Na2SrOsO6 (Fm-3m) by r2SCAN+D3(BJ) → volume of the conventional unit cell 602.9 Å³, number of atoms in the cell 40
CdCl2-type nickel dichloride by vdW-DF-cx → volume of the conventional unit cell (hexagonal axes) 174.2 Å³, number of formula units Z 3
fluorite-type cobalt disilicide by revPBE → volume of the conventional unit cell 156.6 Å³, number of formula units Z 4
Ga5Al2PAs6 (R3m) by PET-OMAD-S+D3(BJ) (machine-learned potential) → volume of the conventional unit cell (hexagonal axes) 911.9 Å³, number of atoms in the cell 42, volume per atom 21.71 Å³
ZnMnFe4O8 (F-43m) by r2SCAN+U → volume of the conventional unit cell (56 atoms) 612.6 Å³
In3Al4P3As4 (R3m) by GFN1-xTB (tight binding) → volume of the conventional unit cell (hexagonal axes, Z = 3) 987.2 Å³, volume per atom 23.50 Å³
Zn3S2F2 (P4_2/nmc) by r2SCAN+rVV10 → volume of the conventional unit cell 219.0 Å³, number of atoms in the cell 14
GeO2 (germanium oxide) (P321) by HSE06 → volume of the conventional unit cell (27 atoms) 246.0 Å³